Simulation summary

| compound | symmetry | functional | result |
|---|---|---|---|
| CsTaN2 | I-42d | r2SCAN | formation energy relative to the convex hull 0.0 meV/atom; E_coh per atom 5.68 eV atom⁻¹; volumetric mass density 6.66 g/cm³; ΔE_f with SOC -1.125 eV atom⁻¹ |
| rhombohedral AlMn3TiHf | R3m | r2SCAN | volume per atom 16 Å3/atom |